With PBEsol, we obtain for LiCuAl2Se4 in I-4 a minimum optical phonon frequency ω_min at the Γ point (imaginary modes negative) of 63.94 cm-1, an orientationally averaged electronic relative permittivity εr,∞ of 6.573, a static refractive index n(0) averaged over directions of 2.564 and an extraordinary minus ordinary refractive index of -0.013.

With r2SCAN+rVV10, we obtain for the ZrN(100)–SnO monolayer interface an unrelaxed work of adhesion of 0.799 J m⁻², an interlayer spacing at the contact of 3.04 Å, a WF of the contact of 2.28 eV and a ΔE_vac on adding the sheet of 0.981 eV.

With r2SCAN+rVV10, we obtain for Pna21 MgGeN2(100) on I-42d CuAlS2(103) a work of separation of 1.62 J m⁻², a smallest cross-interface atomic separation of 1.76 Å and an interface dipole potential step ΔV of -1.81 eV.

With HSE06, we obtain for Ru3Ni in Imm2, orthorhombic an enthalpy of formation of 0.2 eV atom⁻¹.

With r²SCAN, we obtain for Na2C2O4 in P21/c a root-mean-square displacement of Na along one axis at 298 K of 0.126 Å, a root-mean-square displacement of C along one axis at 298 K of 0.102 Å and a root-mean-square displacement of O along one axis at 298 K of 0.127 Å.

Calculations on TiW3(PO4)6 in P1 with r2SCAN+U yield a calculated minimum vertical gap between the valence and conduction bands of 1.42 eV and a calculated Eg^SOC of 1.38 eV.

With r2SCAN+U, we obtain for InVCl2F in P4/mmm a calculated minimum vertical gap between the valence and conduction bands of 1.57 eV.

With r²SCAN, we obtain for ordered Hf0.5Ti0.5Al in P4/mmm, tetragonal a shear modulus of elasticity of 73.3 GPa, a Young's modulus (Y) of 182 GPa, a Poisson ratio (ν) of 0.24, a density of 6.70 g/cm³, a K of 118 GPa and a universal anisotropy factor AU of 0.83.

With HSE06, we obtain for BaInAlTe4 in P4/nbm, tetragonal a calculated energy gap of 1.7 eV.

With r²SCAN, we obtain for ScPtZn2 in Pmmn a volume-normalized absorption cross section of a small nanosphere in water (400–700 nm) of 14 μm²/μm³ and a volume-normalized absorption cross section of a small nanosphere in water (700–1350 nm) of 5.2 μm²/μm³.

Calculations on FrAtCl2 in R-3m, rhombohedral with r2SCAN with spin–orbit coupling yield a VB spin splitting of 0.00 meV, a linear-in-k valence-band spin-splitting parameter of 0.00 eV Å, a conduction-band spin splitting of 0.00 meV and a linear spin-splitting coefficient of the conduction band of 0.00 eV Å.

With r²SCAN, we obtain for AgGaCr4Se8 in F-43m, cubic an Ag 4d PDOS per atom integrated over occupied states of 9.8, a DOS-weighted average of E − E_VBM over occupied Ag 4d states of -3.62 eV, a Ga 4s PDOS per atom integrated over occupied states of 1.1, a DOS-weighted average of E − E_VBM over occupied Ga 4s states of -7.47 eV, a Ga 4p PDOS per atom integrated over occupied states of 1.6 and a Cr 3d PDOS per atom integrated over occupied states of 4.7.